First-principles data

Task: estimate the MACE-MPA-0 (machine-learned potential) result for infinite-layer SrCuO₂ [P4/mmm] (-3.6% (100) biaxial strain, out-of-plane dimension fixed).
Answer: strain energy per atom 30.37 meV per atom and direction-averaged in-plane stress σ_ip (positive for tension) -11.18 GPa

Task: estimate the DFT-PBEsol result for ordered Ge₀.₅Si₀.₅O₂ [Cmmm] (biaxial ε_∥ = +2%, (001) plane).
Answer: strain energy per atom 8.383 meV per atom and direction-averaged in-plane stress σ_ip (positive for tension) 7.814 GPa

Task: estimate the HSE12s result for FeCd₂Ag [P4/mmm] (biaxial ε_∥ = +2%, (001) plane) (remark: doubtful).
Answer: strain energy per atom 4.058 meV per atom and direction-averaged in-plane stress σ_ip (positive for tension) 1.468 GPa

Q: What does DFT (r2SCAN) give for Sr₃Mg₂Ag₂Bi₄ [P3̄m1] (biaxial ε_∥ = -1.2%, (0001) plane)?
A: The strain energy per atom is 3.288 meV per atom and the direction-averaged in-plane stress σ_ip (positive for tension) is -1.394 GPa.

Task: estimate the MACE-MPA-0 (machine-learned potential) result for Ga₂O₃ [R3m] (-1.5% (0001) biaxial strain, out-of-plane dimension fixed).
Answer: strain energy per atom 7.588 meV per atom and direction-averaged in-plane stress σ_ip (positive for tension) -7.954 GPa

Task: estimate the Stillinger-Weber (force field) result for Cd₂HgSe₃ [Cc] (biaxial ε_∥ = +0.75%, (001) plane).
Answer: strain energy per atom 1.006 meV per atom and direction-averaged in-plane stress σ_ip (positive for tension) 0.769 GPa

Task: estimate the PET-OMat-S (machine-learned potential) result for TiWNiAl₅ [P2] (+3% uniaxial deformation along [010]).
Answer: strain energy per atom 9.783 meV per atom and axial stress under uniaxial loading (tensile positive) 6.710 GPa

Task: estimate the N12 result for SC16 GaAs (-3% uniaxial deformation along [111]).
Answer: strain energy per atom 7.059 meV per atom and axial stress under uniaxial loading (tensile positive) -3.485 GPa

Task: estimate the PET-OMAD-S (machine-learned potential) result for ZrCuSn [P6₃mc] (+1.5% (0001) biaxial strain, out-of-plane dimension fixed).
Answer: strain energy per atom 7.039 meV per atom and direction-averaged in-plane stress σ_ip (positive for tension) 3.958 GPa

Task: estimate the PET-OMat-S (machine-learned potential) result for V₅Se₂S₂ [C2/m] (biaxial ε_∥ = +2.4%, (001) plane).
Answer: strain energy per atom 10.75 meV per atom and direction-averaged in-plane stress σ_ip (positive for tension) 4.702 GPa

Task: estimate the MACE-MPA-0+D3(BJ) (machine-learned potential) result for ordered Hf₀.₂₅Zr₀.₂₅Ti₀.₅S₂ [P3m1] (-3% uniaxial deformation along [112̄0]).
Answer: strain energy per atom 8.539 meV per atom and axial stress under uniaxial loading (tensile positive) -4.500 GPa

Task: estimate the optB88-vdW result for ordered AlP₀.₂₅As₀.₂₅Sb₀.₅ [R3m] (under +2.4% shear between [11̄00] and [112̄0]).
Answer: strain energy per atom 1.809 meV per atom and σ_shear 0.927 GPa

Task: estimate the r2SCAN+D3(BJ) result for Bi₃S₃O₂ [I4/mmm] (-1.5% uniaxial deformation along [100]).
Answer: strain energy per atom 1.475 meV per atom and axial stress under uniaxial loading (tensile positive) -1.540 GPa